First-principles data

- orthorhombic Au8Sr3 (space group Immm, #71): r²SCAN plasma frequency 3.95 eV, r.m.s. Fermi speed 6.85 ×10⁵ m/s, λ × ρ_0 24.1 ×10⁻¹⁶ Ω m², smallest intraband plasma frequency 3.11 eV, maximum Drude plasma frequency 4.47 eV, ρ_0λ along the best axis 19.9 ×10⁻¹⁶ Ω m²
- tetragonal CuSbSr (space group I41md, #109): r²SCAN+rVV10 plasma frequency 0.85 eV, r.m.s. Fermi speed 1.99 ×10⁵ m/s, λ × ρ_0 149 ×10⁻¹⁶ Ω m², smallest intraband plasma frequency 0.45 eV, maximum Drude plasma frequency 0.99 eV, ρ_0λ along the best axis 111 ×10⁻¹⁶ Ω m²
- orthorhombic Ge3MoPd2 (space group Pmc21, #26): r²SCAN plasma frequency 3.21 eV, r.m.s. Fermi speed 4.64 ×10⁵ m/s, λ × ρ_0 24.3 ×10⁻¹⁶ Ω m², smallest intraband plasma frequency 2.21 eV, maximum Drude plasma frequency 3.82 eV, ρ_0λ along the best axis 18.9 ×10⁻¹⁶ Ω m²
- Ti5In2Sb (space group I4/mmm): r²SCAN plasma frequency 2.52 eV, r.m.s. Fermi speed 2.28 ×10⁵ m/s, λ × ρ_0 19.1 ×10⁻¹⁶ Ω m², smallest intraband plasma frequency 1.76 eV, maximum Drude plasma frequency 2.82 eV, ρ_0λ along the best axis 15.3 ×10⁻¹⁶ Ω m²
- tetragonal Co3Ni (space group P4/mmm, #123): r²SCAN plasma frequency 7.23 eV, r.m.s. Fermi speed 5.50 ×10⁵ m/s, λ × ρ_0 6.73 ×10⁻¹⁶ Ω m², smallest intraband plasma frequency 7.18 eV, maximum Drude plasma frequency 7.25 eV, ρ_0λ along the best axis 6.40 ×10⁻¹⁶ Ω m²
- Sr2Cu5Au12 (space group R-3m): r²SCAN plasma frequency 5.20 eV, r.m.s. Fermi speed 8.38 ×10⁵ m/s, λ × ρ_0 16.1 ×10⁻¹⁶ Ω m², smallest intraband plasma frequency 4.43 eV, maximum Drude plasma frequency 6.48 eV, ρ_0λ along the best axis 11.2 ×10⁻¹⁶ Ω m²
- hexagonal Cu4Ge2Sc3 (space group P-62m, #189): r²SCAN plasma frequency 3.98 eV, r.m.s. Fermi speed 4.62 ×10⁵ m/s, λ × ρ_0 14.8 ×10⁻¹⁶ Ω m², smallest intraband plasma frequency 3.49 eV, maximum Drude plasma frequency 4.80 eV, ρ_0λ along the best axis 9.59 ×10⁻¹⁶ Ω m²
- trigonal AgGa2Pd2Y (space group P-3m1, #164): r²SCAN plasma frequency 5.85 eV, r.m.s. Fermi speed 7.50 ×10⁵ m/s, λ × ρ_0 11.3 ×10⁻¹⁶ Ω m², smallest intraband plasma frequency 5.04 eV, maximum Drude plasma frequency 6.21 eV, ρ_0λ along the best axis 10.2 ×10⁻¹⁶ Ω m²
- LaY3P4 (space group Cmmm): r²SCAN plasma frequency 1.13 eV, r.m.s. Fermi speed 4.32 ×10⁵ m/s, λ × ρ_0 175 ×10⁻¹⁶ Ω m², smallest intraband plasma frequency 1.08 eV, maximum Drude plasma frequency 1.23 eV, ρ_0λ along the best axis 153 ×10⁻¹⁶ Ω m²
- monoclinic Ca5NaO6 (space group C2/m, #12): r²SCAN plasma frequency 1.33 eV, r.m.s. Fermi speed 1.17 ×10⁵ m/s, λ × ρ_0 36.8 ×10⁻¹⁶ Ω m², smallest intraband plasma frequency 1.29 eV, maximum Drude plasma frequency 1.38 eV, ρ_0λ along the best axis 34.1 ×10⁻¹⁶ Ω m²
- ErRhGe (space group Pnma): r²SCAN plasma frequency 3.11 eV, r.m.s. Fermi speed 4.30 ×10⁵ m/s, λ × ρ_0 22.9 ×10⁻¹⁶ Ω m², smallest intraband plasma frequency 2.65 eV, maximum Drude plasma frequency 3.57 eV, ρ_0λ along the best axis 16.7 ×10⁻¹⁶ Ω m²
- tetragonal CaLa2Sn (space group P4/mmm, #123): r²SCAN plasma frequency 3.48 eV, r.m.s. Fermi speed 3.83 ×10⁵ m/s, λ × ρ_0 16.6 ×10⁻¹⁶ Ω m², smallest intraband plasma frequency 2.69 eV, maximum Drude plasma frequency 3.82 eV, ρ_0λ along the best axis 14.1 ×10⁻¹⁶ Ω m²
- rhombohedral Al2Au4MgSr (space group R-3m, #166): r²SCAN plasma frequency 5.69 eV, r.m.s. Fermi speed 9.05 ×10⁵ m/s, λ × ρ_0 14.5 ×10⁻¹⁶ Ω m², smallest intraband plasma frequency 3.54 eV, maximum Drude plasma frequency 6.51 eV, ρ_0λ along the best axis 11.6 ×10⁻¹⁶ Ω m²
- IrPd2Al2 (space group Cmmm): r²SCAN plasma frequency 5.41 eV, r.m.s. Fermi speed 9.91 ×10⁵ m/s, λ × ρ_0 17.6 ×10⁻¹⁶ Ω m², smallest intraband plasma frequency 5.12 eV, maximum Drude plasma frequency 5.69 eV, ρ_0λ along the best axis 15.3 ×10⁻¹⁶ Ω m²
- monoclinic Ag3Mg2S6Sn (space group C2/m, #12): r²SCAN plasma frequency 2.45 eV, r.m.s. Fermi speed 2.89 ×10⁵ m/s, λ × ρ_0 26.7 ×10⁻¹⁶ Ω m², smallest intraband plasma frequency 2.13 eV, maximum Drude plasma frequency 2.94 eV, ρ_0λ along the best axis 20.6 ×10⁻¹⁶ Ω m²
- Au5Zn2Ga2 (space group C2/m): r²SCAN plasma frequency 5.96 eV, r.m.s. Fermi speed 9.21 ×10⁵ m/s, λ × ρ_0 13.5 ×10⁻¹⁶ Ω m², smallest intraband plasma frequency 5.45 eV, maximum Drude plasma frequency 6.41 eV, ρ_0λ along the best axis 12.2 ×10⁻¹⁶ Ω m²